Formula  Symmetry  Case  Theory  Result
tetragonal LaTiRh<sub>2</sub>Al  I-4m2  -  r2SCAN  energy above hull 60 meV/atom; cohesive energy 5.45 eV/atom; states at Fermi level 0.88 per eV per atom; unenhanced Sommerfeld coefficient 10.35 mJ/(mol K²); density 7.23 g/cm³
trigonal Ni<sub>2</sub>H  P-3m1  (10-11) slab, 9.6 Å slab  PBEsol+DMFT  electronic heat capacity coefficient γ 31.29 mJ/(mol K²)